Calculated properties

mBEEF run on Nb3Cr2 in P4/mmm, tetragonal finished: unit-cell volume = 150.0 Å³, number of atoms in the cell = 10, volume per atom = 15.00 Å³
PET-MAD-S 1.6 (machine-learned potential) run on hcp Sn finished: cell volume = 54.15 Å³, number of atoms in the cell = 2
r²SCAN run on InGaS3 in P-1, triclinic finished: unit cell volume (10 atoms) = 239.3 Å³
B3LYP run on tetragonal CsPb2Br5 finished: volume of the unit cell (Z = 4) = 1279 Å³